With r2SCAN, we obtain for Cu3Ca2Si5 (#6) a formation energy of -0.34 eV/atom.

With rMS-RPBEl, we obtain for Sr2KAsO (#123) a formation energy of -1.37 eV/atom.

With HSE06, we obtain for CoRuLaB2 (#119) a formation energy of -0.45 eV/atom.

With r2SCAN+rVV10, we obtain for AgAcRaS3 (#12) a formation energy of -1.85 eV/atom.

Calculations on CoGaGe (Pnma) with BEEF-vdW yield a formation energy of -0.13 eV/atom.

Calculations on Zn9Pd2La (#141) with r2SCAN yield a formation energy of -0.42 eV/atom.

With r2SCAN+rVV10, we obtain for HfSe (#62) a formation energy of -1.27 eV/atom.

Calculations on C16H8F6O6S2 (#2) with r2SCAN+rVV10 yield a formation energy of -0.59 eV/atom.

With r2SCAN+U, we obtain for VO2 (#62) a formation energy of -2.44 eV/atom. In the lab, V2O4 (α, P21/c) shows a formation enthalpy of -341.1 kcal/mol (298 K).

With r2SCAN+rVV10, we obtain for C16H20Cl2CuN8O6 (#2) a formation energy of -0.36 eV/atom.

Calculations on SiPtO4 (#109) with rSCAN (remark: doubtful: it includes the strain energy of another functional's geometry) yield a formation energy of -1.73 eV/atom.

With r2SCAN+U, we obtain for TiCu3La6Sr2O16 (#65) a formation energy of -3.03 eV/atom.